First-principles data

| crystal | space group | system | method | result |
|---|---|---|---|---|
| Heusler InMnPd2 | - | V_In^{0} defect, In-rich chemical potentials | r2SCAN | unrelaxed formation energy 2.58 eV; change of net moment 0.7 μB |
| B4Y | P4/mbm | V_B^{0} defect, 8j site at (0.04, 0.18, 0.5), B-rich conditions | r2SCAN | unrelaxed formation energy 3.27 eV |